First-principles data

Within r²SCAN, TiNiSi₂ (#129) is found to have a unit cell volume of 106.0 Å³, a number of atoms in the cell of 8 and a volume per atom of 13.25 Å³.
TiTaVSi₆ (#3) was studied in GGA-PBEsol, where its volume of the conventional unit cell (9 atoms) equals 121.8 Å³.
PbMgS₂ (#140) was studied in PET-OMat-S (machine-learned potential), where its unit cell volume equals 355.1 Å³ and its number of atoms in the cell equals 16.
Ti2PtPdIn2 (P-6m2) was studied in rSCAN, where its unit-cell volume (6 atoms) equals 103.7 Å³.